Formula, Symmetry, Functional, Remark, Result, experiment
RbSc3In3(NO2)F20, "P1, no. 1", r2SCAN meta-GGA, -, density 3.56 g/cm³; cohesive energy 4.70 eV/atom, -
lanthanum vanadite, "Pnma, no. 62", r2SCAN+U, -, density 6.50 g/cm³; energy above competing phases -64 meV/atom, -
Y4AsSe3, "P63/mmc, no. 194", DFT (PBEsol), -, density 5.85 g/cm³; energy above competing phases 53 meV/atom; states at Fermi level 0.46 per eV per atom, -
Ca2CuSi, "R3m, no. 160", r2SCAN meta-GGA, -, density 2.61 g/cm³; energy above competing phases 35 meV/atom; cohesive energy 3.57 eV/atom; states at Fermi level 0.73 per eV per atom, -
antimony pentoxide, "C2/c, no. 15", r2SCAN meta-GGA, -, density 6.65 g/cm³; energy above competing phases -127 meV/atom; cohesive energy 4.17 eV/atom, "density 6.7 g/cm³, cohesive energy 4.2 eV per atom"
Sr2PdIn, R3m, r2SCAN+rVV10, elastically unstable, density 4.51 g/cm³, -
BaSrPd2P2, "P-3m1, no. 164", r2SCAN meta-GGA, -, density 5.961 g/cm³; mean distance to the nearest neighbour 2.718 Å; lattice constant a 4.173 Å; lattice constant c 9.232 Å; mean distance from the Sr site to its 12 nearest neighbours 3.270 Å, -
Hf5MnSb3, "P63/mcm, no. 193", r2SCAN meta-GGA, -, density 11.94 g/cm³; energy above competing phases 96 meV/atom; cohesive energy 5.16 eV/atom; states at Fermi level 0.74 per eV per atom, -
silver zinc tin sulfide, "C2, no. 5", DFT (PBEsol), -, density 4.921 g/cm³; mean distance to the nearest neighbour 2.383 Å, "Ag2ZnSnS4 (pirquitasite, I-4): density 4.822 g/cm³ (calculated from X-ray cell, X-ray diffraction)"
Pt2Si3, Pnma, r2SCAN meta-GGA, -, density 9.86 g/cm³; cohesive energy 5.36 eV/atom; states at Fermi level 0.421 per eV per atom, -
Fe2NiP, I-4, r2SCAN meta-GGA, -, density 7.52 g/cm³; energy above competing phases 19 meV/atom; cohesive energy 4.66 eV/atom; states at Fermi level 0.57 per eV per atom, -
B4P2AsSb, "P3m1, no. 156", r2SCAN meta-GGA, -, density 4.563 g/cm³; mean distance to the nearest neighbour 2.027 Å; lattice constant a 3.367 Å; lattice constant c 11.19 Å; mean distance from the B site to its 4 nearest neighbours 2.076 Å, -